AgAlSiSe4 (I-4), Al on Si's site, in the growth that favours it most | r2SCAN+rVV10 with HSE06 band edges (remark: further charges may be stable) | E_form at the VBM (q = -1) 1.19 eV
tetragonal BeSe (beryllium selenide) (P42/mnm, no. 136) | PET-MAD-S 1.6 (machine-learned potential) | frequency of the lowest Γ-point optical mode (negative values denote imaginary frequencies) 47.29 1/cm | κ_l,avg (300 K) 39.48 W m⁻¹ K⁻¹ | in-plane (⊥ c) lattice thermal conductivity at 300 K 32.46 W m⁻¹ K⁻¹ | phonon thermal conductivity along the c-axis at 300 K 53.53 W m⁻¹ K⁻¹ | average κ_L at 300 K (isotopically pure) 52.71 W m⁻¹ K⁻¹
gadolinium disilicide/silicon(100), with B segregation | r2SCAN with HSE06 band edges (remark: this method failed its lab check; 4f levels left out) | electron Schottky barrier 0.47 eV | hole Schottky barrier 0.65 eV
cubic Li2PtH6 (lithium hexahydridoplatinate(IV)) (Fm-3m, no. 225), native H interstitial (H_{i}) | r2SCAN with HSE06 band edges | number of unpaired electrons in the +1 charge state 0.00 | number of unpaired electrons in the 0 charge state 1 | number of unpaired electrons in the -1 charge state 0.00